Calculated properties

Within GFN1-xTB (tight binding), NbW₂MoS₈ (No. 156) (remark: doubtful: it relaxed to a cell whose proportions differ from the given one's by over 8%) is found to have a volume of 17.0 Å3/atom.

Within HSE06, MnAu₇ (No. 225) (fixed MnRh₇ cell) is found to have an electronic density of states near the Fermi level (within about 0.4 eV) of 0.255 states/eV per atom and a largest atomic spin magnetic moment of 4.323 Bohr magnetons.

TiRhCu2 (I4/mmm) was studied in r2SCAN-L, where its electronic density of states near the Fermi level (within about 0.2 eV) equals 0.422 states/eV per atom and its mean Fermi speed equals 3.755 10⁵ m/s.

amorphous Nb₀.₇₈Si₀.₁₅Ti₀.₀₇O₂.₃₉ was studied in r2SCAN+rVV10 (remark: a learned potential made the glass; the cells have voids), where its Cahill-Pohl lower limit to the thermal conductivity at room temperature equals 0.78 W/mK, its high-temperature k_min from the Cahill model equals 0.84 W/mK, its P-wave velocity VP equals 4.37 km/s and its transverse sound velocity equals 2.53 km/s.

NbCu₂Zn (No. 123) was studied in r2SCAN (remark: metallic, and in good metals electrons carry most of the heat), where its B/G ratio equals 3.02, its longitudinal wave speed cL equals 5.02 km/s, its transverse elastic wave velocity vt equals 2.41 km/s, its Debye sound velocity vD equals 2.71 km/s, its θ_Debye equals 338 K and its minimum lattice thermal conductivity κ_min equals 0.96 W/mK.

Within r2SCAN, Zr4SnGeC2 (P-6m2) is found to have an unscreened plasma energy of the conduction electrons of 4.10 eV, a minimum unscreened plasma energy over polarizations of 1.99 eV, a position of the lowest plasmon resonance of 17.64 eV, an αs (opaque sample) of 46 %, a visible light transmission (VLT) through a 10 nm film of 25 % and a spectral width of the indefinite-permittivity range of 0.00 eV.

Within HSE06, Cs₂Rb₃NpO₆ (No. 12) is found to have a calculated minimum vertical gap between the valence and conduction bands of 3.25 eV, a calculated energy gap including spin-orbit interaction of 2.90 eV and a calculated minimum direct band gap with spin-orbit coupling of 2.92 eV.

RbZnInCl6 (P312) was studied in SevenNet-0 (machine-learned potential), where its elastic constant C44 equals 5.04 GPa, its polycrystalline Poisson's ratio ν (Hill average) equals 0.331, its speed of sound (longitudinal, polycrystalline) equals 2.806 km/s, its polycrystalline shear wave velocity equals 1.409 km/s and its elastic Debye temperature θD equals 150.2 K.

The (V_Ga–Hᵢ) defect complex in GaN was studied in HSE06, where its (+/0) defect level above the top of the valence band equals 0.67 eV, its (+/0) defect level below the bottom of the conduction band equals 2.52 eV, its (0/-) defect level above the top of the valence band equals 1.29 eV, its (0/-) defect level below the bottom of the conduction band equals 1.90 eV, its (-/2-) defect level above the top of the valence band equals 1.74 eV and its (-/2-) defect level below the bottom of the conduction band equals 1.46 eV.

Ca₄ZrTi₃Ge₄O₂₀ (No. 2) was studied in r2SCAN, where its dE_g/dP equals 21.5 meV/GPa, its calculated volume deformation potential of the band gap aV equals -2.33 eV and its bulk modulus equals 108 GPa.

Within MEAM (force field), CoCu₅ (No. 123) ([001] axis strained uniaxially by +2.25%) is found to have an E_strained − E_unstrained of 1.676 meV/atom and a uniaxial stress (+ tensile, − compressive) of 2.065 GPa.

W₂S₃Se (No. 160) was studied in r2SCAN+D3(BJ), where its G_Hill equals 41.66 GPa, its Young's modulus (Voigt–Reuss–Hill average) equals 101.4 GPa, its elastic constant C11 equals 244.1 GPa, its elastic constant C12 equals 55.04 GPa, its elastic constant C13 equals 12.95 GPa and its elastic constant C33 equals 50.07 GPa.

Within r2SCAN+rVV10, Ta₅Mo₂As₂ (No. 139) is found to have a volume of 17.1 Å3/atom.

HfZrTiSe₆ (No. 149) (at p = 1 GPa) was studied in r2SCAN+D3(BJ), where its lowest q = 0 optical phonon frequency ν_opt (minus sign if imaginary) equals 61.99 1/cm.

Within HSE06, MgCr₂V₂S₈ (No. 44) is found to have a calculated energy band gap of 0.75 eV.

Li₂Mg₂Si₄O₁₁ (No. 2) was studied in r2SCAN, where its hull distance equals 13 meV/atom, its cohesive energy equals 5.92 eV per atom and its crystal density equals 2.86 g/cm3.